{"compound": "Na2CS3", "space_group": "#15", "method": "r2SCAN", "elastic modulus c46 [GPa]": 3.3}
{"compound": "CsNa2SbSe4", "space_group": "#121", "method": "PBEsol", "elastic tensor component C33 [GPa]": 20.64, "elastic tensor component C44 [GPa]": 5.79, "isotropic Poisson ratio (VRH)": 0.323, "longitudinal sound velocity v_l (polycrystalline) [km/s]": 2.693, "polycrystalline transverse sound velocity [km/s]": 1.377, "Debye temperature Θ_D from the average sound velocity [K]": 143.3}